DFT results

r²SCAN-L run on orthorhombic ordered Mg0.25Cd0.75NbBi (space group Amm2, orthorhombic) finished: cell volume per atom = 23.3 Å³ per atom
MACE-MPA-0 (machine-learned potential) run on rhombohedral CdPbSSe (space group R3m, rhombohedral) finished: cell volume per atom = 32.8 Å³ per atom